Computed values

When a free-standing 2D crystal of W₂Mo₃S₉Se is calculated with HSE06, the calculated maximum bandgap in the neighbourhood of the Fermi energy is 2.212 eV and the calculated E_gap (HOMO-LUMO) is 2.212 eV.
When AgBS₂ (C2/m) is calculated with r2SCAN, the lowest ω_opt(Γ) (< 0 if imaginary) is 70.38 cm-1.
We ran r2SCAN on SrBe₂N₂ (I4/mcm) and found that its electron Fröhlich parameter α_e is 1.33, its polaron binding energy for electrons is 86 meV, its electron polaron effective mass is 0.55 m0, its Fröhlich α (holes) is 3.90, its binding energy of the hole polaron is 247 meV and its hole-polaron mass m_pol is 8.5 m0.
We ran HSE12 on MgSc₃O (Pm3̄m) and found that its average volume per atom is 17.9 Å³ per atom.
When V_I⁰ (site 1 of 3) in CuI₃ (P1̄) (32-atom supercell, Cu-rich conditions) is calculated with MACE-MPA-0 (machine-learned potential) (remark: doubtful: it relaxed to a cell whose proportions differ from the given one's by over 8%), the defect formation energy is -0.04 eV.
When Hg7InS6Cl5 (P-1) is calculated with r²SCAN+rVV10, the normalized first moment of the occupied S 3p projected density of states about the VBM is -2.43 eV, the occupation n_3p per Cl atom is 5.6 and the normalized first moment of the occupied Cl 3p projected density of states about the VBM is -2.05 eV.
When PdC₄N₂H₆Br₂ (P2₁/c) is calculated with r²SCAN+rVV10 shifted to the HSE06 gap, the static index of refraction (electronic only) is 1.81, the ε_∞ is 3.29, the index of refraction at 589 nm is 1.87, the long-wavelength Δn is 0.154, the birefringence (λ = 589 nm) is 0.164 and the Abbe value is 20.
When BaAu₂SnSb (I4̄m2) is calculated with r²SCAN+rVV10, the elastic stiffness constant C11 is 97.0 GPa, the elastic stiffness constant C12 is 49.0 GPa, the elastic stiffness constant C13 is 62.6 GPa, the elastic stiffness constant C33 is 82.9 GPa, the elastic stiffness constant C44 is 23.6 GPa and the elastic stiffness constant C66 is 29.2 GPa.
We ran MACE-MPA-0 (machine-learned potential) on Ag₂Al₂S₃Te (C2) and found that its Voigt–Reuss–Hill shear modulus is 16.10 GPa, its Hill Young's modulus E_H is 43.45 GPa, its polycrystalline Poisson's ratio ν (Hill average) is 0.349, its longitudinal acoustic velocity (polycrystalline average) is 4.035 km s⁻¹, its shear sound speed (polycrystalline) is 1.942 km s⁻¹ and its Θ_D (elastic) is 225.4 K.
When YbPdAg4 (F-43m) (on the lattice of YbPdCu4) is calculated with PBEsol, the lowest ω_opt(Γ) (< 0 if imaginary) is -48.69 cm-1.
We ran r2SCAN on Ti₄AlN₂ (Cmcm) and found that its B_0 is 185 GPa.
When Pb (001) on LaScO₃ (001) is calculated with r²SCAN+rVV10 with HSE06 band edges, the electron injection barrier is 2.55 eV.